{"compound": "Ni3As", "space_group": "I-4", "method": "r²SCAN", "nearest neighbours (Ni–As) [Å]": 2.28}
{"compound": "C13H16ClN3O2S", "space_group": "P-1, triclinic", "method": "r²SCAN+rVV10", "nearest neighbours (H–O) [Å]": 0.97, "nearest neighbours (H–N) [Å]": 1.02, "nearest neighbours (C–H) [Å]": 1.08, "nearest neighbours (C–O) [Å]": 1.24, "nearest neighbours (C–N) [Å]": 1.33, "nearest neighbours (C–C) [Å]": 1.35}
{"compound": "Hf9W4Co", "space_group": "P63/mmc", "method": "r²SCAN", "nearest neighbours (Hf–Co) [Å]": 2.55, "nearest neighbours (W–W) [Å]": 2.69, "nearest neighbours (Hf–W) [Å]": 2.90}
{"compound": "Tl4UO10P2", "space_group": "P42/nmc, tetragonal", "method": "r²SCAN", "nearest neighbours (P–O) [Å]": 1.53, "nearest neighbours (U–O) [Å]": 1.83, "nearest neighbours (Tl–O) [Å]": 2.82}
{"compound": "Al3Cu2NiHf2Sc", "space_group": "Amm2, orthorhombic", "method": "r²SCAN", "nearest neighbours (Cu–Al) [Å]": 2.48, "nearest neighbours (Ni–Al) [Å]": 2.52, "nearest neighbours (Hf–Ni) [Å]": 2.65, "nearest neighbours (Sc–Ni) [Å]": 2.69}
{"compound": "Au8MgGe2", "space_group": "C2/m, monoclinic", "method": "r²SCAN", "nearest neighbours (Au–Ge) [Å]": 2.56, "nearest neighbours (Au–Au) [Å]": 2.78, "nearest neighbours (Mg–Au) [Å]": 2.84}
{"compound": "GaRh4Y5", "space_group": "P4/mmm, tetragonal", "method": "r²SCAN", "nearest neighbours (Y–Rh) [Å]": 2.95, "nearest neighbours (Y–Ga) [Å]": 3.08}
{"compound": "CuSbS", "space_group": "Pmn21, orthorhombic", "method": "r²SCAN", "nearest neighbours (Cu–S) [Å]": 2.41, "nearest neighbours (Sb–S) [Å]": 2.48}
{"compound": "Ag6SnSb", "space_group": "Pmm2", "method": "r²SCAN", "nearest neighbours (Ag–Ag) [Å]": 2.93, "nearest neighbours (Ag–Sn) [Å]": 2.97, "nearest neighbours (Ag–Sb) [Å]": 2.99}
{"compound": "In2PtRh", "space_group": "P4/mmm, tetragonal", "method": "r²SCAN", "nearest neighbours (Rh–In) [Å]": 2.80, "nearest neighbours (Pt–In) [Å]": 2.83}
{"compound": "TaHf3Sc4N8", "space_group": "R-3m, rhombohedral", "method": "r²SCAN", "nearest neighbours (Ta–N) [Å]": 2.21, "nearest neighbours (Hf–N) [Å]": 2.23, "nearest neighbours (Sc–N) [Å]": 2.25}
{"compound": "HfS (hafnium monosulfide)", "space_group": "I41md, tetragonal", "method": "r²SCAN", "nearest neighbours (Hf–S) [Å]": 2.60}